DFT results

Compound & Symmetry & Case & Theory & Remark & Result \\
\hline
AgZn2AlS4 & I-42m & N on S's site, in the growth that favours it most & r²SCAN with HSE06 band edges & further charges may be stable & defect formation energy with E_F halfway between the VBM and CBM 2.46 eV \\
Y₂CoF₈ & No. 12 & - & r²SCAN+U & - & Pugh ratio (K/G) 2.38; longitudinal speed of sound 5.59 km s⁻¹; shear-wave speed c_s 2.90 km s⁻¹; mean sound speed 3.24 km s⁻¹; Debye temperature 409 K; minimum phonon thermal conductivity 1.1 W/mK \\
amorphous Si90Mg10 oxynitride with 25% N & - & - & r²SCAN+rVV10 & a learned potential made the glass & mean Born effective charge of magnesium 2.02 e; mean Born effective charge of nitrogen -2.02 e; mean Born effective charge of oxygen -1.72 e; mean Born effective charge of silicon 3.15 e \\
Y₂Ti₃O₉ & No. 62 & - & DFT (r2SCAN) & - & incompressibility 179 GPa \\
Ba2ZnIn3Sn4 & P-4m2 & - & DFT (r2SCAN) & - & average Bader charge of Ba 1.32 e; average Bader charge of Zn -0.10 e; average Bader charge of In -0.09 e; average Bader charge of Sn -0.56 e \\
Bi₃S₃O₂ & No. 139 & +2.4% biaxial strain in (001), no Poisson relaxation & r²SCAN+D4 & - & energy relative to the unstrained structure 15.96 meV/atom; mean in-plane normal stress in the tension-positive convention 4.877 GPa \\
CsBiNb2O7 & Pmc21 & neutral Nb vacancy, 44-atom cell, from the pure elements & r²SCAN+D3(BJ) & - & E_form 13.07 eV \\
two-layer TiTeSe slab & - & - & r²SCAN+rVV10 & this method failed a lab check: work of separation & separation work 0.33 J m-2 \\
Sr₂CoRhIn₄ & No. 38 & - & DFT (r2SCAN) & - & Co 3d orbital occupancy per atom 7.8; normalized first moment of the occupied Co 3d projected density of states about E_F -2.06 eV; Rh 4d orbital occupancy per atom 8.6; normalized first moment of the occupied Rh 4d projected density of states about E_F -1.94 eV; In 5s orbital occupancy per atom 1.3; normalized first moment of the occupied In 5s projected density of states about E_F -5.55 eV \\
Rb3AuPb4 & Pmmn & - & DFT (r2SCAN) & - & Pugh ratio (K/G) 2.03; longitudinal speed of sound 1.93 km s⁻¹; shear-wave speed c_s 1.05 km s⁻¹; mean sound speed 1.17 km s⁻¹; Debye temperature 101 K; minimum phonon thermal conductivity 0.19 W/mK \\
ordered SrSe₀.₅S₀.₅ & No. 123 & - & r²SCAN+rVV10 & - & enthalpy of formation -2.42 eV atom⁻¹ \\
C₁₂H₁₂Br₂CdN₄O₆ & No. 43 & - & r²SCAN+rVV10 & - & EFG V_zz (Cd) 1.37 ×10²¹ V/m²; Cd-site field-gradient asymmetry parameter 0.46; EFG V_zz (Br) -15.6 ×10²¹ V/m²; Br-site field-gradient asymmetry parameter 0.18; Br quadrupolar coupling constant C_Q (absolute value) 117 MHz; highest ν_NQR(Br) 58.6 MHz \\
tetragonal MgF₂(100) grown on hexagonal GaS(0001) & - & - & r²SCAN+rVV10 & - & interface separation energy 0.215 J m-2; smallest cross-interface atomic separation 3.08 Å; potential step due to the interface dipole 0.111 eV \\
epsilon-Fe₃Ge & - & - & DFT (r2SCAN) & - & shear modulus 56 GPa; Young's modulus (Y) 147 GPa \\
GaZrF₅ & No. 15 & - & DFT (r2SCAN) & - & CBM effective mass 4.70 mₑ \\
KLiHfCl₆ & No. 163 & - & hybrid DFT (HSE06) & - & calculated band gap 5.78 eV \\
sulvanite-type copper tantalum sulfide & - & vacant copper site & r²SCAN with HSE06 band edges & - & number of unpaired electrons (q = 0) 1; number of unpaired electrons (q = -1) 0.00 \\
ZnFe2F6 & P42/mnm & - & r²SCAN+U & - & AFM ordering temperature (T_N) 15 K; molecular-field ordering temperature 31 K; θ_CW -33 K; bandwidth of the spin-wave dispersion 4.0 meV; spin-wave velocity along the fastest direction 1.4 km s⁻¹; spin-wave velocity along the slowest direction 0.30 km s⁻¹ \\
Co5Ga6 & Immm & - & DFT (PBEsol) & - & magnetization M 0.00 μB/atom \\
lead arsenite & No. 14 & - & DFT (r2SCAN) & without LO-TO splitting & ω_max(Γ) 787 cm^-1 \\
LaAu₄Ge₂ & No. 136 & - & DFT (r2SCAN) & - & real part of the dielectric function at 633 nm -3.0; imaginary part of the dielectric constant at a wavelength of 633 nm 25 \\
Zr₅Ge₄ & No. 193 & tantalum substituting for zirconium (7-fold site), substitution level 1/20 & hybrid DFT (HSE06) & doubtful: it includes the strain energy of another functional's geometry & energy of substitution 1.11 eV \\
CaMg₂F₆ & No. 12 & hole carriers & r²SCAN + spin-orbit coupling & The holes are so heavy that they may hop rather than move in bands, which the calculation assumes & Seebeck coefficient S at T = 300 K and doping concentration 1e+18 cm⁻³ 851 uV/K; Seebeck coefficient S at T = 300 K and doping concentration 1e+19 cm⁻³ 652 uV/K; Seebeck coefficient S at T = 300 K and doping concentration 1e+20 cm⁻³ 454 uV/K; Seebeck coefficient S at T = 300 K and doping concentration 1e+21 cm⁻³ 255 uV/K \\
Sr₆RhIr & No. 38 & - & r²SCAN+rVV10 & - & shear modulus 12.6 GPa; Young's modulus (Y) 31.7 GPa; Poisson ratio (ν) 0.26; mass per unit volume 4.71 g/cc; incompressibility K 21.1 GPa; universal anisotropy index (5G_V/G_R + K_V/K_R − 6) 0.45 \\